| crystal | system | functional | remark | ⟨σ_∥⟩ (tension positive) [GPa] |
|---|---|---|---|---|
| wurtzite ZnTe | -3.6% isotropic strain within the (0001) plane | AM05 | doubtful | -4.053 |